At the r2SCAN+rVV10 with HSE06 band edges level, Cmc21 Ge2ON2(110) on Cmce BaSiN2(010) shows a valence offset (film less substrate) of -3.44 eV and a conduction offset (film less substrate) of -3.12 eV. According to r2SCAN+rVV10 with HSE06 band edges, the SnO2(100) (P42/mnm)/ScAlN2(010) (Pmc21) [wurtzite (10-10)] interface has a valence offset (film less substrate) of -1.47 eV and a conduction offset (film less substrate) of -2.83 eV. According to r2SCAN+rVV10 with HSE06 band edges, the BaH2(100) (Pnma)/MoSe2(0001) (P63/mmc) interface has a valence offset (film less substrate) of -0.413 eV and a conduction offset (film less substrate) of 2.07 eV. According to r2SCAN+rVV10 with HSE06 band edges, Pnma Sb2Se3(100) on P21/c XeF4(10-2) has a valence offset (film less substrate) of 1.83 eV and a conduction offset (film less substrate) of -1.48 eV. At the r2SCAN+rVV10 with HSE06 band edges level, P4/nmm SnO(001) on I-43m Ca4Al6O13(100) shows a valence offset (film less substrate) of 2.94 eV and a conduction offset (film less substrate) of -2.41 eV. At the r2SCAN+rVV10 with HSE06 band edges level, the Ba2PbO4(001) (I4/mmm)/InAs(100) (F-43m) interface shows a valence offset (film less substrate) of -2.25 eV and a conduction offset (film less substrate) of -0.13 eV. According to r2SCAN+rVV10 with HSE06 band edges, the MgF2(100) (P42/mnm)/GeO2(10-11) (P3121) interface has a valence offset (film less substrate) of -1.55 eV and a conduction offset (film less substrate) of 2.65 eV. According to r2SCAN+rVV10 with HSE06 band edges, Fm-3m PbSe(110) on I4/mcm Ba3SiO5(112) has a valence offset (film less substrate) of 0.192 eV and a conduction offset (film less substrate) of -4.44 eV.